With r²SCAN+rVV10, we obtain for P42/nmc HfO2(001) on Cmc21 SrBi2Ta2O9(100) a smallest cross-interface atomic separation of 2.12 angstrom.

With r²SCAN+U, we obtain for triclinic Ni2CuTeO6 in P1 a magnetic moment at the Cu site of 0.68 μB.